DFT results

rhombohedral BaSr2In9 [#166] | DFT (r2SCAN) | states at the Fermi level per eV per atom of its element (Ba 5d): 0.59 | states at the Fermi level per eV per atom of its element (Sr 4d): 0.45 | states at the Fermi level per eV per atom of its element (In 5s): 0.11 | states at the Fermi level per eV per atom of its element (In 5p): 0.37
NaTa0.75Sb0.25O3/Ba0.5Sr0.5TiO3 on Sr0.5Pb0.5TiO3(001) | a dielectric-dependent hybrid + SOC | hole barrier from the first layer into the second: -0.707 eV | computed first layer's gap: 4.64 eV | computed second layer's gap: 3.29 eV
SrTiO3(100) [Pm-3m]/Ca2ZnN2(001) [I4/mmm] | r2SCAN+rVV10 | work of separation: 1.43 J/m² | shortest distance across: 2.02 Å | interface dipole: 2.87 eV
VBe12 [I4/mmm] | DFT (r2SCAN) | mean interband ε2 from 800 to 2500 nm: 34
Ti2CrPt [Fm-3m] | DFT (r2SCAN) | volume: 14 Å³/atom
thortveitite-type indium disilicate, antisite Si on the In sublattice, optimal growth conditions for forming the defect | r2SCAN with HSE06 band edges (remark: further charges may be stable) | formation energy with Fermi level at valence band top (charge 0): 3.27 eV
Eu3MoO6 [R-3] | DFT (r2SCAN) | nearest neighbours (Mo–O): 2.00 Å | nearest neighbours (Eu–O): 2.35 Å
rhombohedral ZnTe6O13 [#148] | DFT (r2SCAN) | mean phonon frequency (Zn): 150 cm-1 | mean phonon frequency (Te): 175 cm-1 | mean phonon frequency (O): 404 cm-1